r2SCAN+rVV10 predicts that AgBr6CsTl [C2] has a m*_h,b of 15 m_e, a m_h* (12° from a*) of 29 m_e and a m_h at 12° to [001] of 32 m_e.
r2SCAN gives Gd2N4Np [Pbam] a hole mass along the a-axis of 5.0 m_e and a m*_h,b of 5.3 m_e.
r2SCAN+rVV10 predicts that Tl5I4Br [Immm] has a m*_h,b of 0.37 m_e, a hole mass along the a-axis of 0.43 m_e and a m_h* (∥ c) of 0.47 m_e.
r2SCAN+rVV10 predicts that C15H18N2 [P-1] has a hole effective mass at 16° from [01−1] of 2.5 m_e, a m_h* (17° from a*) of 8.2 m_e and a hole effective mass at 15° from [011] of 16 m_e.
r2SCAN+rVV10 gives Ac2S6Tl2U [C2/m] a m*_h,b of 19 m_e and a hole effective mass at 10° from the c* axis of 28 m_e.
r2SCAN predicts that BaCu7K3S6 [C2/m] has a hole mass along the a-axis of 0.62 m_e, a m*_h,b of 0.62 m_e and a hole effective mass perpendicular to the ab plane of 8.2 m_e.
r2SCAN+U gives gamma-Fe2O6W a hole mass along the a-axis of 1.4 m_e, a m_h* (∥ c) of 4.6 m_e and a m*_h,b of 14 m_e.
r2SCAN+U predicts that F6MoW [R-3] has a valence-band hole effective mass within the ab plane of 9.4 m_e and a m_h* (∥ c) of 7.0 m_e.
r2SCAN predicts that IrO8Pt3 [P63mc] has a valence-band hole effective mass within the ab plane of 2.4 m_e.
r2SCAN+rVV10 gives Cs3Dy2LaSe6 [C2/m] a hole mass along the a-axis of 0.66 m_e, a m*_h,b of 0.66 m_e and a hole effective mass perpendicular to the ab plane of 4.1 m_e.
r2SCAN+rVV10 gives C4H6AuClN2 [P-1] a hole effective mass at 2° from [10−1] of 0.53 m_e, a hole effective mass m_h* at 10° from the b* axis of 7.8 m_e and a hole effective mass at 11° from [111] of 17 m_e.
r2SCAN+U+rVV10 predicts that I6Mn2Pd [P-31m] has a valence-band hole effective mass within the ab plane of 4.0 m_e and a m_h* (∥ c) of 3.9 m_e.
r2SCAN gives LiCmW2O8 [P-1] a m*_h (∥ [111]) of 1.3 m_e, a hole effective mass at 10° from [10−1] of 15 m_e and a hole effective mass at 10° from [1−11] of 50 m_e.
r2SCAN+rVV10 gives C20H28S4 [P-1] a hole effective mass at 15° from [110] of 0.71 m_e and a hole effective mass at 9° from [1−10] of 3.6 m_e.
r2SCAN+rVV10 gives Cl6Fr3Rh [C2/m] a m*_h,b of 11 m_e, a m* of holes at 2° from the a-axis of 16 m_e and a hole effective mass at 2° from the c* axis of 40 m_e.
r2SCAN predicts that CsGeF5 [Imma] has a m*_h,b of 6.2 m_e and a m_h* (∥ c) of 6.3 m_e.
r2SCAN+rVV10 predicts that CsLaMnS3 [Cmcm] has a hole mass along the a-axis of 2.2 m_e, a m_h* (∥ c) of 5.4 m_e and a m*_h,b of 7.3 m_e.
r2SCAN gives Cs3Sr2CaF9 [P-3m1] a valence-band hole effective mass within the ab plane of 9.2 m_e and a m_h* (∥ c) of 10 m_e.
r2SCAN+rVV10 predicts that Cl2HK3 [Immm] has a hole mass along the a-axis of 3.0 m_e and a m*_h,b of 3.6 m_e.
r2SCAN+rVV10 gives C9H8N2O2S [P21] a m_h* (∥ c) of 2.3 m_e, a m*_h,b of 10 m_e and a hole mass along the a-axis of 22 m_e.
r2SCAN+rVV10 gives C15H10Cl2N2O2 [P-1] a hole effective mass at 2° from [1−10] of 1.3 m_e and a hole effective mass at 4° from [111] of 43 m_e.
r2SCAN+rVV10 gives C8H7BrO4 [P21/c] a hole effective mass at 22° from [10−1] of 3.5 m_e, a hole effective mass at 26° from [101] of 6.1 m_e and a m*_h,b of 14 m_e.
r2SCAN+rVV10 gives Ba2Sb2Se5 [P21] a m*_h,b of 1.5 m_e, a m_h* (13° from a*) of 1.5 m_e and a m_h at 13° to [001] of 2.4 m_e.
r2SCAN+rVV10 gives AgAlCl4 [I-4] a valence-band hole effective mass within the ab plane of 4.5 m_e and a m_h* (∥ c) of 14 m_e.